{"compound": "Sc2Rh4CuPtB2", "space_group": "I4/mmm", "method": "PBEsol", "density of states within about 0.4 eV of the Fermi level [states/eV per atom]": 0.383, "shear modulus (Hill average) [GPa]": 44.63, "Young's modulus (Hill average) [GPa]": 124.8, "highest zone-centre vibration of the computed cell [cm⁻¹]": 706.5, "Poisson's ratio (Hill average)": 0.398}
{"compound": "ordered ZrPtSi0.25Ge0.75", "space_group": "Pm", "method": "r²SCAN", "density of states within about 0.4 eV of the Fermi level [states/eV per atom]": 0.242}
{"compound": "Mo5NbW2", "space_group": "I4/mmm", "system": "neutral W antisite on the Nb site (W_Nb), 32-atom cell", "method": "r²SCAN", "density of states within about 0.4 eV of the Fermi level [states/eV per atom]": 0.478}
{"compound": "CoFe3Mo2", "space_group": "P63/mmc", "method": "PBEsol", "density of states within about 0.4 eV of the Fermi level [states/eV per atom]": 1.249, "spin polarisation near the Fermi level [%]": 14.27, "largest spin moment on one atom [μB]": 1.122}
{"compound": "Ge6Rh7Sc4", "space_group": "Im-3m", "system": "Bi incorporated on the Ge sublattice (Bi_Ge), 8.33% Bi", "method": "HSE12s", "density of states within about 0.4 eV of the Fermi level [states/eV per atom]": 0.320}
{"compound": "HfTiGe", "space_group": "P31m", "system": "neutral Ge vacancy (next to 6 Hf and 3 Ti), 27-atom cell", "method": "r²SCAN", "density of states within about 0.4 eV of the Fermi level [states/eV per atom]": 0.651}
{"compound": "IrO8Ti2W", "space_group": "Cmm2", "system": "+1.5% uniaxial strain along [001], other dimensions held", "method": "LDA", "density of states within about 0.4 eV of the Fermi level [states/eV per atom]": 0.265}
{"compound": "BCaMg2N3", "space_group": "P63/mmc", "method": "vdW-DF-cx", "density of states within about 0.4 eV of the Fermi level [states/eV per atom]": 0.188}
{"compound": "Co4CrRh4", "space_group": "Cm", "method": "PBEsol", "remark": "doubtful", "density of states within about 0.4 eV of the Fermi level [states/eV per atom]": 1.317, "spin polarisation near the Fermi level [%]": -24.25, "largest spin moment on one atom [μB]": 1.400, "energy of mixing from CrRh8 and CrCo8 in the I4/mmm structure [meV/atom]": 38.69}
{"compound": "ordered Hf2Zr0.5Ti0.5N", "space_group": "Cmmm", "system": "2 + 2 superlattice", "method": "r²SCAN", "density of states within about 0.4 eV of the Fermi level [states/eV per atom]": 0.554}
{"compound": "Ge6Ir7Sc4", "space_group": "Im-3m", "system": "Si incorporated on the Ge sublattice (Si_Ge), 1 in 12", "method": "r²SCAN", "density of states within about 0.4 eV of the Fermi level [states/eV per atom]": 0.372}
{"compound": "Cu2O3Sr", "space_group": "Cmmm", "system": "Ta incorporated on the Sr sublattice (Ta_Sr), 1 in 6", "method": "r²SCAN+rVV10", "density of states within about 0.4 eV of the Fermi level [states/eV per atom]": 0.327}
{"compound": "Al4Co2CuNi", "space_group": "P4mm", "method": "r²SCAN", "density of states within about 0.4 eV of the Fermi level [states/eV per atom]": 0.329, "spin polarisation near the Fermi level [%]": 23.67, "largest spin moment on one atom [μB]": 0.533}
{"compound": "HfSeTe", "space_group": "Cm", "method": "r²SCAN+rVV10", "remark": "doubtful: the average over energy may be far from the value at the Fermi level itself, and can even change the other way", "density of states within about 0.4 eV of the Fermi level [states/eV per atom]": 0.140}
{"compound": "A15 Nb3Te", "system": "Li incorporated on the Nb sublattice (Li_Nb), 16.7% Li", "method": "HSE06", "density of states within about 0.4 eV of the Fermi level [states/eV per atom]": 0.498}
{"compound": "Cd7Se8Y", "space_group": "P4/mmm", "system": "far pair", "method": "rVV10", "density of states within about 0.4 eV of the Fermi level [states/eV per atom]": 0.127}
{"compound": "fluorite-type PtAl2", "space_group": "Fm-3m", "system": "Co substituting for Al, 1 in 16", "method": "AM05", "density of states within about 0.4 eV of the Fermi level [states/eV per atom]": 0.475, "spin polarisation near the Fermi level [%]": -14.26, "net spin moment of the cell [μB]": 0.901, "largest spin moment on one atom [μB]": 1.091}
{"compound": "AlCoHf", "space_group": "P31m", "system": "Zn incorporated on the Co sublattice (Zn_Co) (9-fold site), 1 in 9", "method": "r²SCAN", "density of states within about 0.4 eV of the Fermi level [states/eV per atom]": 0.596}
{"compound": "MoReS4", "space_group": "Pmmn", "method": "rev-vdW-DF2", "density of states within about 0.4 eV of the Fermi level [states/eV per atom]": 0.435}
{"compound": "C10H4Bi2S2", "space_group": "P21/c", "method": "r²SCAN+D3(BJ)+SOC", "density of states within about 0.4 eV of the Fermi level [states/eV per atom]": 0.091}
{"compound": "AgGe4La2Pd3", "space_group": "P-4m2", "method": "HSE06", "density of states within about 0.4 eV of the Fermi level [states/eV per atom]": 0.387}
{"compound": "NiAs-type IrSn", "space_group": "P63/mmc", "system": "Co substituting for Sn, 5.56% Co", "method": "r²SCAN", "density of states within about 0.4 eV of the Fermi level [states/eV per atom]": 0.441, "spin polarisation near the Fermi level [%]": -10.28, "net spin moment of the cell [μB]": 2.969, "largest spin moment on one atom [μB]": 2.376}
{"compound": "B2CNiPtY", "space_group": "Cmme", "system": "1 + 1 superlattice", "method": "PBEsol", "density of states within about 0.4 eV of the Fermi level [states/eV per atom]": 0.371}
{"compound": "FePt3", "space_group": "P63/mmc", "system": "neutral Pt vacancy defect (Vac_Pt), 24-atom cell", "method": "vdW-DF2", "density of states within about 0.4 eV of the Fermi level [states/eV per atom]": 1.051, "spin polarisation near the Fermi level [%]": -30.68, "largest spin moment on one atom [μB]": 3.060}